Calculated properties

Calculations on Sn2GeSi7 (R3m) with GFN1-xTB (tight binding) yield a cell volume (hexagonal axes, 30 atoms) of 721.4 Å³.